With RPBE, we obtain for the Pt₃Au₂Hg₂Cd₄ (010) surface (Cmmm, no. 65) a RPBE adsorption energy of O of 2.39 eV, a *OOH adsorption energy ΔE from RPBE of 4.14 eV and a DFT-RPBE adsorption energy of atomic oxygen minus that of OOH of -1.74 eV.
Calculations on the (100) surface of Fe5Co4Ge (C2/m) with RPBE yield a RPBE adsorption energy of O of -0.269 eV.